With PET-MAD-S 1.6 (machine-learned potential), we obtain for cubic Cs2ThI6 (space group Fm-3m) a cell volume V (36 atoms) of 1790 Å³.
Calculations on ZrHfO4 (space group Pc) with DFT (LDA) yield a unit cell volume of 134.6 Å³, a number of formula units Z of 2 and a volume per atom of 11.21 Å³.
Calculations on tetragonal MoGeSi (space group P4/mmm) with DFT-PBEsol yield a cell volume V of 84.40 Å³ and a number of formula units Z of 2.
With PET-OMat-S (machine-learned potential), we obtain for zinc-blende InSb (space group F-43m) a unit cell volume of 291.8 Å³ and a number of formula units Z of 4.
Calculations on tetragonal MgNb2Rh3 (space group P4/mmm) with DFT-PBEsol yield a conventional cell volume (Z = 1) of 91.06 Å³ and a volume per atom of 15.18 Å³.
With GFN1-xTB (tight binding), we obtain for monoclinic SnSi4 (space group C2/m) a conventional cell volume (20 atoms) of 417.9 Å³ and a volume per atom of 20.90 Å³.
Calculations on hexagonal ScAl2 (space group P63/mmc) with revTPSS yield a unit cell volume of 213.9 Å³ and a number of formula units Z of 4.
Calculations on trigonal Co2Ga3 (space group P-3m1) with DFT (r2SCAN) yield a volume of the conventional unit cell of 66.73 Å³, a number of formula units Z of 1 and a volume per atom of 13.35 Å³.
Calculations on trigonal AgScP2S6 (space group P-31c) with r2SCAN+rVV10 yield a unit cell volume of 424.8 Å³, a number of atoms in the cell of 20 and a volume per atom of 21.24 Å³.
Calculations on tetragonal Sr2Cu2NiO2Se2 (space group I4/mmm) with MACE-MPA-0 (machine-learned potential) (remark: doubtful: it relaxed to a cell whose proportions differ from the given one's by over 8%) yield a unit cell volume (Z = 2) of 303.4 Å³ and a volume per atom of 16.86 Å³.
With DFT-PBEsol, we obtain for trigonal W3NbSi2C6 (space group P3m1) a unit-cell volume (12 atoms) of 144.4 Å³.
Calculations on trigonal LaPtSbO6 (space group P312) with DFT (r2SCAN) yield a unit cell volume (Z = 1) of 125.6 Å³.
With SCAN+rVV10, we obtain for tetragonal CsRbOsO4 (space group I-4) a volume of the unit cell (Z = 2) of 363.5 Å³.
Calculations on α-stannous sulfide (space group Pnma) with B3LYP yield a cell volume V of 245.5 Å³, a number of formula units Z of 4 and a volume per atom of 30.69 Å³.
With Buckingham (force field), we obtain for TiO2 (space group Pnma) a conventional cell volume of 205.3 Å³ and a number of atoms in the cell of 12.
Calculations on monoclinic Sr5Te4Se (space group C2/m) with MACE-MPA-0 (machine-learned potential) yield a unit-cell volume of 731.1 Å³, a number of formula units Z of 2 and a volume per atom of 36.56 Å³.